DFT results

With DFT-PBEsol, we obtain for monoclinic ordered Zr0.5Ti1.5Ni2InSb in C2 (remark: doubtful) a hole eff. mass (directional harmonic avg.) of 0.909 mₑ.
Calculations on monoclinic cesium indium selenide (CsInSe) in C2/m with DFT-PBEsol yield a hole eff. mass (directional harmonic avg.) of 0.937 mₑ.
Calculations on orthorhombic HHgOF in Pmn2_1 with DFT-PBEsol (remark: doubtful: the gap is so narrow that the bands may be inverted) yield a hole eff. mass (directional harmonic avg.) of 1.311 mₑ.
Calculations on monoclinic ordered CaZn1.5Cd0.5SeTe2 in C2 with DFT-PBEsol (remark: doubtful) yield a hole eff. mass (directional harmonic avg.) of 0.982 mₑ.
Calculations on tetragonal CuNa5O2Te in P4/mmm (+3.6% shear strain between [100] and [001]) with DFT (r2SCAN) (remark: doubtful: the cell may not be fully relaxed) yield a hole eff. mass (directional harmonic avg.) of 1.281 mₑ.
Calculations on CaTlInPbI6 in R3 with SCAN (remark: doubtful) yield a hole eff. mass (directional harmonic avg.) of 5.898 mₑ.
Calculations on ZnTe in R-3m with rev-vdW-DF2 yield a hole eff. mass (directional harmonic avg.) of 0.388 mₑ, a Voigt–Reuss–Hill shear modulus of 14.70 GPa, an isotropic Young's modulus in the Voigt–Reuss–Hill (VRH) scheme of 36.74 GPa, a C11 of 73.78 GPa and a C12 of 22.42 GPa. When ZnTe (F-43m) is measured, the shear modulus is 23.5 GPa and the Young's modulus is 61.1 GPa. When ZnTe (zinc blende, F-43m) is measured, the hole mass is 0.6 m_e (single value).
Calculations on elpasolite YbNaCs2Cl6 (+1.2% biaxial strain in the (001) plane) with rSCAN (remark: doubtful) yield a hole eff. mass (directional harmonic avg.) of 1.937 mₑ.
Calculations on cubic zinc tin oxide (Zn6SnO8) in Fm-3m with DFT (r2SCAN) yield a hole eff. mass (directional harmonic avg.) of 0.832 mₑ.
With HISS, we obtain for triclinic C34H20F4O2 in P-1 (at 3 GPa) (remark: doubtful) a hole eff. mass (directional harmonic avg.) of 1.468 mₑ.
With rVV10, we obtain for triclinic C6H8Ga2O4 in P-1 (remark: doubtful) a hole eff. mass (directional harmonic avg.) of 1.302 mₑ.
With hybrid DFT (HSE06), we obtain for hexagonal ordered Fr3SeI0.5Br0.5 in P-6m2 (remark: doubtful) a hole eff. mass (directional harmonic avg.) of 3.797 mₑ.
Calculations on monoclinic HfO2 in P2_1/c (-2.25% biaxial strain in the (001) plane) with DFT (LDA) (remark: doubtful) yield a hole eff. mass (directional harmonic avg.) of 3.123 mₑ.
Calculations on Cs2Rb2I3Br in Cm with DFT (r2SCAN) (remark: doubtful) yield a hole eff. mass (directional harmonic avg.) of 1.362 mₑ.
Calculations on rhombohedral silver lead molybdenum oxide (Ag2PbMo2O8) in R-3m with DFT-PBEsol yield a hole eff. mass (directional harmonic avg.) of 0.768 mₑ.
With TASK, we obtain for Na2HfF6 in P-62m (remark: doubtful) a hole eff. mass (directional harmonic avg.) of 5.767 mₑ.
Calculations on Tl2In3Br3I2 in C2/m with DFT (r2SCAN) yield a hole eff. mass (directional harmonic avg.) of 0.388 mₑ, a largest normal-mode wavenumber at the simulation cell's Brillouin-zone center of 91.53 1/cm and an energy of mixing ΔE_mix (reference states: Tl5Br3I2 and In5Br3I2, both in space group C2/m) of 0.665 meV/atom.
Calculations on La6Cu2SiGeSe14 in P3 with vdW-DF3-opt1 yield a hole eff. mass (directional harmonic avg.) of 0.791 mₑ and an energy of mixing ΔE_mix (reference states: La3CuSiSe7 and La3CuGeSe7, both in space group P63) of 0.147 meV/atom.
Calculations on tetragonal ScBa2O3Cl in P4/nmm with BEEF-vdW yield a hole eff. mass (directional harmonic avg.) of 2.193 mₑ.
With DFT (r2SCAN), we obtain for tetragonal MgLiBN2 in I-4m2 a hole eff. mass (directional harmonic avg.) of 1.174 mₑ, a Voigt–Reuss–Hill shear modulus of 25.56 GPa, an isotropic Young's modulus in the Voigt–Reuss–Hill (VRH) scheme of 69.82 GPa, a C11 of 120.6 GPa and a C12 of 53.96 GPa.
Calculations on monoclinic thallium niobium oxide (TlNbO4) in P2/c with mBJ (remark: doubtful) yield a hole eff. mass (directional harmonic avg.) of 1.201 mₑ.
Calculations on monoclinic rubidium lanthanum bismuth sulfide (Rb2LaBiS4) in P2/m with r²SCAN+D4 yield a hole eff. mass (directional harmonic avg.) of 0.712 mₑ.
With DFT (r2SCAN), we obtain for NaBaCdSb in F-43m (remark: doubtful) a hole eff. mass (directional harmonic avg.) of 0.439 mₑ.
With DFT (r2SCAN), we obtain for orthorhombic ordered Ba0.5Sr0.5IBr in Pmn2_1 a hole eff. mass (directional harmonic avg.) of 0.921 mₑ, a largest normal-mode wavenumber at the simulation cell's Brillouin-zone center of 129.1 1/cm and an energy of mixing ΔE_mix (reference states: BaIBr and SrIBr, both in space group Pnma) of 5.633 meV/atom.